Calculated properties

CuV3(PO4)4 (Pm)
functional: r²SCAN+U
electron effective mass m*: 3.00 m₀

calcium indium oxide Ca3In2O6 (I4/mmm)
functional: mBEEF
electron effective mass m*: 0.35 m₀